Simulation summary

Crystal  Space group  Functional  Result
C10H16CuIN4Se2  C2/c  r²SCAN+rVV10  electrons per atom (filled shells, N 2p) 2.7; band centre from the valence band top (filled shells, N 2p) -6.66 eV; electrons per atom (filled shells, H 1s) 0.6; band centre from the valence band top (filled shells, H 1s) -6.80 eV; electrons per atom (filled shells, Cu 3d) 9.8; band centre from the valence band top (filled shells, Cu 3d) -1.10 eV
ZrSnGe₂O₇  C2  DFT (r2SCAN)  electrons per atom (filled shells, Ge 4s) 0.5; band centre from the valence band top (filled shells, Ge 4s) -8.59 eV; electrons per atom (filled shells, Ge 4p) 1.0; band centre from the valence band top (filled shells, Ge 4p) -5.47 eV; electrons per atom (filled shells, O 2p) 5.0; band centre from the valence band top (filled shells, O 2p) -3.74 eV
C₉H₆F₃NOS  P2₁  r²SCAN+rVV10  electrons per atom (filled shells, C 2p) 2.6; band centre from the valence band top (filled shells, C 2p) -5.02 eV; electrons per atom (filled shells, H 1s) 0.6; band centre from the valence band top (filled shells, H 1s) -5.65 eV; electrons per atom (filled shells, O 2p) 4.7; band centre from the valence band top (filled shells, O 2p) -3.55 eV
MgNbF₆  C2/m  DFT (r2SCAN)  electrons per atom (filled shells, Nb 4d) 2.5; band centre from the valence band top (filled shells, Nb 4d) -5.71 eV; electrons per atom (filled shells, F 2p) 5.6; band centre from the valence band top (filled shells, F 2p) -6.70 eV
Ag₃SnI₂F₆  C2/m  DFT (r2SCAN)  electrons per atom (filled shells, I 5p) 5.2; band centre from the Fermi level (filled shells, I 5p) -2.10 eV; electrons per atom (filled shells, F 2p) 5.6; band centre from the Fermi level (filled shells, F 2p) -3.81 eV
MoTe₂Se₂Br  P-1  r²SCAN+rVV10  electrons per atom (filled shells, Se 4p) 4.2; band centre from the valence band top (filled shells, Se 4p) -3.12 eV; electrons per atom (filled shells, Br 4p) 5.5; band centre from the valence band top (filled shells, Br 4p) -2.16 eV
LaPdCuSn₂  P2₁/m  DFT (r2SCAN)  electrons per atom (filled shells, Cu 3d) 9.7; band centre from the Fermi level (filled shells, Cu 3d) -3.17 eV; electrons per atom (filled shells, Sn 5s) 1.4; band centre from the Fermi level (filled shells, Sn 5s) -7.64 eV; electrons per atom (filled shells, Sn 5p) 2.9; band centre from the Fermi level (filled shells, Sn 5p) -2.84 eV
YCrIrO₆  P-31c  r²SCAN+U  electrons per atom (filled shells, O 2p) 4.9; band centre from the valence band top (filled shells, O 2p) -3.55 eV
V₂RhIrGe₂  Pm  DFT (r2SCAN)  electrons per atom (filled shells, Ge 4s) 1.4; band centre from the valence band top (filled shells, Ge 4s) -8.92 eV; electrons per atom (filled shells, Ge 4p) 3.1; band centre from the valence band top (filled shells, Ge 4p) -3.14 eV
V₁₄FeRu  P4/mmm  DFT (r2SCAN)  electrons per atom (filled shells, V 3d) 4.0; band centre from the Fermi level (filled shells, V 3d) -1.44 eV; electrons per atom (filled shells, Fe 3d) 6.8; band centre from the Fermi level (filled shells, Fe 3d) -2.13 eV; electrons per atom (filled shells, Ru 4d) 7.3; band centre from the Fermi level (filled shells, Ru 4d) -3.18 eV
La₂AgIn₃  P3m1  DFT (r2SCAN)  electrons per atom (filled shells, La 5d) 2.1; band centre from the Fermi level (filled shells, La 5d) -2.09 eV; electrons per atom (filled shells, La 4f) 0.1; band centre from the Fermi level (filled shells, La 4f) -1.45 eV; electrons per atom (filled shells, Ag 4d) 9.7; band centre from the Fermi level (filled shells, Ag 4d) -4.92 eV
Sr3PbNiO6  R-3c  r²SCAN+U  electrons per atom (filled shells, O 2p) 5.2; band centre from the valence band top (filled shells, O 2p) -2.05 eV
CaLaFeO4  C2221  r²SCAN+U  electrons per atom (filled shells, La 5d) 1.2; band centre from the valence band top (filled shells, La 5d) -3.01 eV; electrons per atom (filled shells, La 4f) 0.2; band centre from the valence band top (filled shells, La 4f) -2.14 eV; electrons per atom (filled shells, Fe 3d) 5.7; band centre from the valence band top (filled shells, Fe 3d) -5.57 eV
C₁₀H₁₇Cl₄N₃V  P-1  r²SCAN+rVV10  electrons per atom (filled shells, N 2p) 3.6; band centre from the valence band top (filled shells, N 2p) -5.18 eV; electrons per atom (filled shells, H 1s) 0.6; band centre from the valence band top (filled shells, H 1s) -5.98 eV; electrons per atom (filled shells, V 3d) 3.4; band centre from the valence band top (filled shells, V 3d) -2.46 eV
Hf2NiRu  P4/mmm  DFT (r2SCAN)  electrons per atom (filled shells, Hf 5d) 3.0; band centre from the Fermi level (filled shells, Hf 5d) -2.88 eV; electrons per atom (filled shells, Ni 3d) 8.8; band centre from the Fermi level (filled shells, Ni 3d) -2.52 eV; electrons per atom (filled shells, Ru 4d) 7.4; band centre from the Fermi level (filled shells, Ru 4d) -2.95 eV
Mg₅Au₄Al₄  I4/m  DFT (r2SCAN)  electrons per atom (filled shells, Au 5d) 9.7; band centre from the Fermi level (filled shells, Au 5d) -5.72 eV; electrons per atom (filled shells, Al 3p) 2.6; band centre from the Fermi level (filled shells, Al 3p) -4.17 eV
Rb₂HgSe  Fm-3m  r²SCAN+rVV10  electrons per atom (filled shells, Rb 4p) 6.0; band centre from the valence band top (filled shells, Rb 4p) -10.94 eV; electrons per atom (filled shells, Hg 5d) 10; band centre from the valence band top (filled shells, Hg 5d) -6.48 eV; electrons per atom (filled shells, Se 4p) 5.3; band centre from the valence band top (filled shells, Se 4p) -0.48 eV
C₂₁H₁₀BrClMnNO₄  P-1  r²SCAN+rVV10  electrons per atom (filled shells, N 2p) 3.5; band centre from the valence band top (filled shells, N 2p) -5.43 eV; electrons per atom (filled shells, H 1s) 0.7; band centre from the valence band top (filled shells, H 1s) -6.06 eV; electrons per atom (filled shells, Mn 3d) 5.8; band centre from the valence band top (filled shells, Mn 3d) -1.49 eV
L12 La₃In  -  DFT (r2SCAN)  electrons per atom (filled shells, In 5p) 2.2; band centre from the Fermi level (filled shells, In 5p) -1.19 eV
LiAc₃V₂O₉  C2  r²SCAN+U  electrons per atom (filled shells, O 2p) 4.8; band centre from the valence band top (filled shells, O 2p) -3.64 eV
YHf₂Pt₂  I4/mmm  DFT (r2SCAN)  electrons per atom (filled shells, Y 4d) 1.9; band centre from the Fermi level (filled shells, Y 4d) -1.93 eV; electrons per atom (filled shells, Hf 5d) 3.0; band centre from the Fermi level (filled shells, Hf 5d) -2.72 eV; electrons per atom (filled shells, Pt 5d) 8.8; band centre from the Fermi level (filled shells, Pt 5d) -4.41 eV
C₇H₄O₃S  P2₁/c  r²SCAN+rVV10  electrons per atom (filled shells, S 3p) 3.8; band centre from the valence band top (filled shells, S 3p) -4.04 eV
Cd₂(AsO₄)F  C2/c  DFT (r2SCAN)  electrons per atom (filled shells, O 2p) 5.1; band centre from the valence band top (filled shells, O 2p) -2.31 eV; electrons per atom (filled shells, F 2p) 5.8; band centre from the valence band top (filled shells, F 2p) -2.83 eV
SrSnF₄  P4/nmm  r²SCAN+rVV10  electrons per atom (filled shells, Sn 5s) 1.6; band centre from the valence band top (filled shells, Sn 5s) -3.23 eV; electrons per atom (filled shells, Sn 5p) 1.0; band centre from the valence band top (filled shells, Sn 5p) -3.28 eV; electrons per atom (filled shells, F 2p) 5.7; band centre from the valence band top (filled shells, F 2p) -3.74 eV
C₁₁H₁₂Cl₂N₂OS  P-1  r²SCAN+rVV10  electrons per atom (filled shells, C 2p) 2.7; band centre from the valence band top (filled shells, C 2p) -5.19 eV; electrons per atom (filled shells, H 1s) 0.7; band centre from the valence band top (filled shells, H 1s) -5.66 eV; electrons per atom (filled shells, O 2p) 4.6; band centre from the valence band top (filled shells, O 2p) -3.98 eV
ReNClF₅  P2₁/m  r²SCAN+rVV10  electrons per atom (filled shells, F 2p) 5.5; band centre from the valence band top (filled shells, F 2p) -3.52 eV
Ca2Ag3Zn  Fmmm  DFT (r2SCAN)  electrons per atom (filled shells, Ag 4d) 9.9; band centre from the Fermi level (filled shells, Ag 4d) -5.04 eV; electrons per atom (filled shells, Zn 3d) 10; band centre from the Fermi level (filled shells, Zn 3d) -7.53 eV
Ba₂ZnGa₃  Cm  DFT (r2SCAN)  electrons per atom (filled shells, Ba 5p) 5.9; band centre from the Fermi level (filled shells, Ba 5p) -13.67 eV; electrons per atom (filled shells, Zn 3d) 10; band centre from the Fermi level (filled shells, Zn 3d) -7.05 eV; electrons per atom (filled shells, Ga 4s) 1.4; band centre from the Fermi level (filled shells, Ga 4s) -5.79 eV
Ni₆GeB₂  Immm  DFT (r2SCAN)  electrons per atom (filled shells, B 2p) 2.8; band centre from the Fermi level (filled shells, B 2p) -5.46 eV
Ti₆Ga₂N  I4/mmm  DFT (r2SCAN)  electrons per atom (filled shells, Ti 3d) 2.8; band centre from the Fermi level (filled shells, Ti 3d) -1.42 eV; electrons per atom (filled shells, Ga 4s) 1.2; band centre from the Fermi level (filled shells, Ga 4s) -6.91 eV; electrons per atom (filled shells, Ga 4p) 2.7; band centre from the Fermi level (filled shells, Ga 4p) -2.37 eV
Ni₃Cu  Cmmm  DFT (r2SCAN)  electrons per atom (filled shells, Ni 3d) 8.8; band centre from the Fermi level (filled shells, Ni 3d) -2.05 eV; electrons per atom (filled shells, Cu 3d) 9.7; band centre from the Fermi level (filled shells, Cu 3d) -3.07 eV
La3BO3N2  Pnma  DFT (r2SCAN)  electrons per atom (filled shells, La 5d) 1.2; band centre from the valence band top (filled shells, La 5d) -2.75 eV; electrons per atom (filled shells, La 4f) 0.2; band centre from the valence band top (filled shells, La 4f) -1.90 eV; electrons per atom (filled shells, B 2p) 1.1; band centre from the valence band top (filled shells, B 2p) -4.05 eV